r2SCAN+D4 gives GaAlTe$_{2}$Se (space group No. 36) (remark: doubtful: it includes the strain energy of another functional's geometry) an alloy formation enthalpy from the Cmc21 parent compounds GaAlSe$_{3}$ and GaAlTe$_{3}$ of 11.35 meV atom⁻¹.